Computed values

Bi4SeS5 in Pm, sheet, 3L by r²SCAN+D4 -> cleavage energy 0.24 J/m²
AlSiTe3 in P-31m by r²SCAN+rVV10 -> ρ 4.97 g/cm^3, E_hull (compound itself excluded from the hull) -25 meV per atom, crystal binding energy relative to isolated atoms 3.52 eV per atom
Cs2CeBr6 in Fm-3m, element: Cs by r²SCAN+rVV10, harmonic -> one-dimensional root-mean-square displacement of cesium at 298 K from dispersion-corrected r2SCAN 0.188 Å
InGaN2 in P3m1, (10-10)-plane biaxial strain: +0.5% by GFN1-xTB (tight binding) -> total energy per atom referenced to zero strain 0.374 meV per atom, mean in-plane stress (negative in compression) 0.797 GPa
Hf2S3 in C2/m by r²SCAN, for the best-conducting or the mean polarisation -> first plasmon energy Ep (best-conducting or mean polarisation) 20.92 eV
BaTiO3 in I-43m by r2SCAN -> ρ 5.97 g/cm^3, E_hull (compound itself excluded from the hull) -37 meV per atom, crystal binding energy relative to isolated atoms 6.45 eV per atom; vs observed: BaTiO3 (phase not stated): density = 6.017 g/cm³ (annealed commercial powder, X-ray diffraction)
KZn2(BO3)Br2 in R32 by r2SCAN -> magnetic moment 0.00 μ_B/atom
MgZnSSe in P3m1, at 3 gigapascals by MS2 -> calculated energy gap 2.35 eV